First-principles data

Ga(OH)3 [R-3]
functional: DFT-r2SCAN
closest O–H contact distance: 0.98 Å
closest Ga–O contact distance: 1.96 Å

a-Ge0.43Se0.37Si0.2
functional: r2SCAN with HSE06's shift
remark: a learned potential made the glass
refractive index at 1550 nm: 3.551

Na2U2O7 [C2/m]
functional: r2SCAN shifted to the HSE06 gap
n(0): 1.96
ion-clamped dielectric constant: 3.83
refractive index at 589 nm: 2.01
optical anisotropy Δn in the long-wavelength limit: 0.068
birefringence at 589 nm: 0.044
Abbe number Vd: 23

Ca2FeGaO5 [Pnma]
functional: r2SCAN+U
remark: without LO-TO splitting
ω_max(Γ): 746 cm^-1